DFT results

We ran r²SCAN+U on a (101̄1)-oriented surface of RuCoSrO₆ (space group #149) (2 O termination above Co, from the bulk band edges) and found that its E_vac − E_CBM is 6.04 eV.
When PtIr₂V₃ (space group #74) is calculated with r²SCAN, the saturation magnetisation μ_0M_s is 0.034 T and the spin polarisation P(E_F) is -11 %.
When O_As in ZnBaAsF (space group #129) (growth conditions most conducive to defect formation) is calculated with r²SCAN with HSE06 band edges, the E_f(q = +1, E_F = E_VBM) is 1.03 eV, the E_f(q = 0, E_F = E_VBM) is 2.02 eV and the E_f(q = -1, E_F = E_VBM) is 3.08 eV.
When Ni₆SiB₂ (space group #71) is calculated with r²SCAN, the interband imaginary permittivity ε″ at 3 eV is 9.3 and the interband imaginary permittivity ε″ at 5 eV is 7.7.
When maricite FeNaPO₄ is calculated with r²SCAN+U (remark: without LO-TO splitting), the highest optical phonon frequency at Γ is 1120 1/cm.
We ran PET-OMat-S (machine-learned potential) on 2H delafossite CuYO₂ and found that its mean atomic volume is 15.6 Å3/atom.
We ran r²SCAN+rVV10 with HSE06 band edges on Clᵢ in orthorhombic AgCsCl₂ (growth conditions most conducive to defect formation) (remark: further charges may be stable) and found that its formation energy with the Fermi level at midgap is 0.87 eV.
We ran r²SCANh on CaFe2O4-type In₂SrO₄ and found that its total magnetic moment per atom is 0.00 μB per atom.
When MgCr₇S₁₂O₄₈ (space group #1) is calculated with HSE06, the magnitude of the largest Cr magnetic moment within atomic spheres is 2.46 Bohr magnetons.
When MgCu2-type Al₂Tm is calculated with r²SCAN, the mean net atomic charge of Tm from Bader analysis is 1.27 e and the mean net atomic charge of Al from Bader analysis is -0.64 e.
We ran r²SCAN on NiMg₂LaBa (space group #123) and found that its bulk modulus B is 35 GPa.
When a nearest-neighbor Sn_Zn–Cu_Zn pair in wurtzite ZnO (space group #186) is calculated with r²SCAN, the complex binding energy (> 0 is attractive) for (Cu_Zn-Sn_Zn)•• formed from Cu_Zn× + Sn_Zn•• is 0.24 eV and the complex binding energy (> 0 is attractive) for (Cu_Zn-Sn_Zn)• formed from Cu_Zn× + Sn_Zn• is 0.76 eV.
When Re3Ru2OsB9 (space group R3m) is calculated with r²SCAN, the bulk modulus B is 341 GPa.
When Mn5PdS8 (space group F-43m) is calculated with r²SCAN, the wavelength of the dip in R(λ) is 550 nm and the reflectivity at the dip is 31 %.
We ran r²SCAN on the (11-20) surface of La2ZnSnO6 (space group R-3) (ending in 2 O over O) and found that its out-of-plane displacement of outer oxygen atoms (positive away from the slab centre) is -0.21 angstrom.
We ran HSE06 on Ca2Si3O8 (space group C2/m) (+1% biaxial strain in the (001) plane, other dimensions held) and found that its average nearest-neighbor distance ⟨d_NN⟩ is 1.839 angstrom, its min. Ca–1NN distance is 2.262 angstrom and its largest Ca–ligand distance in the first coordination shell is 2.494 angstrom.
We ran r²SCAN+rVV10 on P-31m BaSb2O6(11-20) on Pbcm PbO(100) and found that its work of interfacial separation is 0.40 J m⁻², its shortest film–substrate distance is 2.87 angstrom and its dipole potential step across the interface is 0.16 eV.
When CrSn2 (space group Fddd) is calculated with r²SCAN+rVV10, the theoretical VBM–CBM gap is 0.00 eV.
When In(001) (I4/mmm) on top of PbS(100) (Fm3̄m) is calculated with r²SCAN+rVV10, the shortest film–substrate distance is 2.74 angstrom.
We ran r²SCAN+U shifted to the HSE06 gap on V₂AuO₆ (space group #15) and found that its theoretical absorption onset relative to the band gap is 0.00 eV, its direct absorption onset at α = 10 μm⁻¹ is 1.43 eV and its photovoltaic efficiency limit of a 0.5 μm film from direct optical transitions is 29.6 %.
When Rh(O2)F4 (space group P-1) is calculated with r²SCAN+rVV10, the E_form is -1.17 eV per atom.
We ran r²SCAN+rVV10 on AlSb(110) (F4̄3m) on top of SiO₂(101̄1) (P3₂21), lattice match 2 and found that its shortest film–substrate distance is 1.70 angstrom.
When n-type conduction in Ag₅SbS₄ (space group #36) is calculated with HSE06 + spin-orbit coupling, the peak τ-scaled power factor σS²/τ at 900 K is 23 ×10¹⁰ W/(m K² s).
When Ag₂Ba₂SeSF₂ (space group #99) is calculated with r²SCAN, the electron Fröhlich coupling constant is 1.92, the electron polaron stabilization energy is 55 meV, the electron effective mass including polaronic renormalisation is 0.54 mₑ, the hole Fröhlich parameter α_h is 3.75 and the stabilisation energy of the hole polaron is 112 meV.